Compound & Space group & Case & Functional & Remark & Result \\
\hline
orthorhombic CdSnAsP & #24 & - & r2SCAN and r2SCAN+rVV10 & - & low-frequency dielectric constant 15.0 \\
tetragonal HfV2WO10 & #75 & pressure: 10 GPa & r2SCAN & - & mean atomic volume 11.5 Å3/atom \\
YAg2GaS4 & P1 & - & r2SCAN & - & enthalpy of formation -1.01 eV/atom \\
BaAg6Zn6 & Immm & - & r2SCAN & - & mean atomic volume 17.9 Å3/atom \\
Cs2MnCl4Br2 & I4/mmm & - & rSCAN & doubtful: it includes the strain energy of another functional's geometry & enthalpy of formation -1.66 eV/atom \\
cubic Ba2Sr6RhPt & #225 & - & r2SCAN & - & enthalpy of formation -0.28 eV/atom \\
orthorhombic BiZn2IrO8 & #65 & - & HSE06 & - & theoretical bandgap 0.32 eV \\
trigonal NbMoSi2C4 & #156 & pressure: 4 GPa & PBEsol & - & lowest optical-branch frequency at the BZ center (negative for an imaginary mode) 67.50 cm⁻¹ \\
monoclinic InGaZnO4 & #10 & Ga-site Sn paired with a Zn antisite on the Ga site (Sn_Ga–Zn_Ga), alloy with ordered site occupancy & PBE0 & - & complex binding energy ((Sn_Ga-Zn_Ga)^• formed from Sn_Ga^• + Zn_Ga^×, positive if bound) 0.11 eV; complex binding energy ((Sn_Ga-Zn_Ga)^× formed from Sn_Ga^• + Zn_Ga′, positive if bound) 0.55 eV \\
trigonal CaMgZn2Al2 & #164 & in the BaMgZn2Al2 lattice & PBEsol & - & phonon-limited basal-plane resistivity at 300 K 22.64 μΩ cm; phonon-limited resistivity along the c axis at 300 K 35.37 μΩ cm; electron-phonon coupling constant λ 0.696; electronic mean free path at T = 300 K 5.627 nm \\
Pb2SnSeTe2 & Imm2 & - & r2SCAN+rVV10 & - & enthalpy of formation -0.47 eV/atom \\
orthorhombic ScCoP & #62 & - & r2SCAN + SOC & - & Co orbital moment for magnetization along the a axis 0.030 μ_B \\
trigonal KLiHfF6 & #163 & - & r2SCAN & - & E_hull 31 meV/atom; cohesive energy Ec 5.24 eV/atom; ρ_calc 3.95 g/cm³; ΔEf with SOC -3.680 eV/atom \\
orthorhombic NaBiHf2O6 & #44 & under uniaxial strain of -1% in the [001] direction & HISS+SOC & - & theoretical bandgap 4.44 eV \\
Ca2CuCoN2 & Pmmm & at 300 K & r2SCAN & - & median mean free path Λ of thermal energy carriers 22 nm; median group velocity of heat-carrying phonons 3.6 km/s; median relaxation time of heat-carrying phonons 6.7 ps \\
tetragonal LiFe(SeO3)2 & #122 & - & r2SCAN+U & - & Vzz at the Se nucleus -34.8 ×10²¹ V/m²; Se quadrupolar asymmetry parameter ηQ 0.09 \\